Computed values

[r2SCAN+U] perovskite terbium manganite: E_f = -3.1 eV atom⁻¹